DFT results

Crystal & Space group & Functional & Result \\
\hline
MnIn$_2$HfO$_6$ & R3 & r2SCAN+U & V$_{zz}$ at the Mn nucleus 2.70 ×10²¹ V/m²; quadrupole asymmetry parameter for manganese 0.00; magnitude of C$_Q$(Mn) 21.5 MHz; highest pure quadrupole resonance frequency of manganese 6.45 MHz; V$_{zz}$ at the Hf nucleus 11.2 ×10²¹ V/m²; quadrupole asymmetry parameter for hafnium 0.00 \\
SrPtGeO$_6$ & P$\bar{3}$1c & r2SCAN & V$_{zz}$ at the Sr nucleus -7.41 ×10²¹ V/m²; quadrupole asymmetry parameter for strontium 0.00; magnitude of C$_Q$(Sr) 54.6 MHz; highest pure quadrupole resonance frequency of strontium 9.10 MHz; V$_{zz}$ at the Ge nucleus 2.34 ×10²¹ V/m²; quadrupole asymmetry parameter for germanium 0.00 \\
V$_2$Mn$_3$CoGa$_2$ & R3m & r2SCAN & V$_{zz}$ at the Co nucleus 0.75 ×10²¹ V/m²; quadrupole asymmetry parameter for cobalt 0.00; magnitude of C$_Q$(Co) 7.60 MHz; highest pure quadrupole resonance frequency of cobalt 1.63 MHz \\
Ca$_2$Pd$_{15}$Ag$_2$ & R$\bar{3}$m & r2SCAN & V$_{zz}$ at the Ca nucleus 1.70 ×10²¹ V/m²; quadrupole asymmetry parameter for calcium 0.00; magnitude of C$_Q$(Ca) 1.68 MHz; highest pure quadrupole resonance frequency of calcium 0.360 MHz; V$_{zz}$ at the Ag nucleus 5.58 ×10²¹ V/m²; quadrupole asymmetry parameter for silver 0.00 \\
LaCu4Ag8 & I4/mmm & r2SCAN & V$_{zz}$ at the La nucleus -1.39 ×10²¹ V/m²; quadrupole asymmetry parameter for lanthanum 0.00; magnitude of C$_Q$(La) 6.91 MHz; highest pure quadrupole resonance frequency of lanthanum 1.48 MHz; V$_{zz}$ at the Cu nucleus 2.92 ×10²¹ V/m²; quadrupole asymmetry parameter for copper 0.79 \\
BaAmO$_3$ & C2/c & r2SCAN & V$_{zz}$ at the Ba nucleus -6.29 ×10²¹ V/m²; quadrupole asymmetry parameter for barium 0.94; magnitude of C$_Q$(Ba) 35.9 MHz; highest pure quadrupole resonance frequency of barium 20.4 MHz \\
InMoO$_4$ & C2/c & r2SCAN+U & V$_{zz}$ at the In nucleus -7.12 ×10²¹ V/m²; quadrupole asymmetry parameter for indium 0.64; magnitude of C$_Q$(In) 133 MHz; highest pure quadrupole resonance frequency of indium 21.4 MHz; V$_{zz}$ at the Mo nucleus -3.22 ×10²¹ V/m²; quadrupole asymmetry parameter for molybdenum 0.50 \\
KAgFe$_2$I$_8$ & P$\bar{3}$ & r2SCAN+U+rVV10 & V$_{zz}$ at the Fe nucleus 0.23 ×10²¹ V/m²; quadrupole asymmetry parameter for iron 0.60 \\